Calculated properties

[rev-vdW-DF2] ZrNbSe₂Te₂ (#156): density of states within about 0.2 eV of the Fermi level = 0.591 states/eV per atom
[DFT-PBEsol] Pd₃Ag₂Sn(010) (#65), 12.3 Å film: density of states within about 0.2 eV of the Fermi level = 0.219 states/eV per atom
[DFT (LDA)] Fe₂Pd₃Zn (#123): density of states within about 0.2 eV of the Fermi level = 0.557 states/eV per atom, spin polarisation near the Fermi level = -46.55 %, largest spin moment on one atom = 2.780 μB
[DFT-HSE06] ZrAu (P4/nmm): density of states within about 0.2 eV of the Fermi level = 0.424 states/eV per atom, mean Fermi velocity = 5.542 10⁵ m/s
[DFT-PBEsol] Cd₅Cu (#123), on the lattice of Au5Cu: density of states within about 0.2 eV of the Fermi level = 0.298 states/eV per atom
[DFT-r2SCAN] MoRh₈ (#139), -3% biaxial strain in the (001) plane, other dimensions held: density of states within about 0.2 eV of the Fermi level = 0.887 states/eV per atom, energy relative to the unstrained cell = 56.60 meV/atom, mean in-plane stress, positive in tension = -23.01 GPa
[DFT-PBEsol] C40 TaGe₂: density of states within about 0.2 eV of the Fermi level = 0.365 states/eV per atom, shear modulus (Hill average) = 117.0 GPa, Young's modulus (Hill average) = 284.2 GPa, elastic constant C11 = 303.8 GPa, elastic constant C12 = 82.16 GPa, elastic constant C13 = 78.37 GPa
[DFT-PBEsol] Ir₃Fe₃Cu₂ (#65), -3.6% biaxial strain in the (001) plane: density of states within about 0.2 eV of the Fermi level = 0.938 states/eV per atom, spin polarisation near the Fermi level = 0.95 %, largest spin moment on one atom = 2.525 μB, energy relative to the unstrained cell = 38.75 meV/atom, mean in-plane stress, positive in tension = -15.01 GPa
[DFT-HSE06] Co₃Sn₂Sb (#123) (remark: doubtful): density of states within about 0.2 eV of the Fermi level = 0.280 states/eV per atom
[MS2] Co₃Ga₂Sn₂ (#166): density of states within about 0.2 eV of the Fermi level = 0.306 states/eV per atom
[DFT-HSE06] α-Ca: density of states within about 0.2 eV of the Fermi level = 0.894 states/eV per atom, mean Fermi velocity = 6.089 10⁵ m/s
[DFT-HSE06] RuRh4Al5 (P4/mmm): density of states within about 0.2 eV of the Fermi level = 0.166 states/eV per atom
[DFT-PBEsol] AlNb₂Mo (#225): density of states within about 0.2 eV of the Fermi level = 1.077 states/eV per atom, mean Fermi velocity = 3.056 10⁵ m/s, energy relative to the Immm structure = 61.54 meV/atom
[SOGGA] Al₅P₃BiSb (#160): density of states within about 0.2 eV of the Fermi level = 0.099 states/eV per atom
[DFT-PBEsol] Fe₂TeSeS₂ (#6), +1% biaxial strain in the (100) plane: density of states within about 0.2 eV of the Fermi level = 0.198 states/eV per atom, energy relative to the unstrained cell = 2.381 meV/atom, mean in-plane stress, positive in tension = 2.642 GPa
[r²SCAN+SOC] La2Au2Cu (C2/m): density of states within about 0.2 eV of the Fermi level = 0.718 states/eV per atom